Computed values

[DFT (r2SCAN)] TiO2-II (Pbcn): C44 = 92.3 GPa, C55 = 131 GPa, C66 = 71.9 GPa